With HSE06 with spin-orbit coupling, we obtain for hexagonal Rb1 Sb1 Zn1 in P6$_{3}$/mmc a CB-edge spin splitting Δ$_{c}$ from HSE06 of 0.000 meV, an E$_{g}$ (HSE06+SOC) of 0.92 eV, a spin splitting at the top of the valence band with the HSE06 hybrid functional of 0.000 meV, a HSE06 conduction-band-edge Rashba constant of 0.00 eV Å, an α$_{R}$ (VBM, HSE06) of 0.00 eV Å and a direct–fundamental bandgap difference ΔE$_{g}$ in HSE06 with SOC of 0.00 eV.